Task: estimate the PBEsol result for Ir$_{2}$RhTa in P4/mmm.
Answer: unit cell volume 58.06 Å³ and number of formula units Z 1

Task: estimate the r2SCAN result for NiFe$_{7}$ in I4/mmm.
Answer: unit cell volume (Z = 2) 185.9 Å³